DFT results

## Ge4Ni3Pa2Zn in P-4m2, No. 115
r2SCAN results
Fermi-level DOS including spin-orbit effects: 0.45 per eV per atom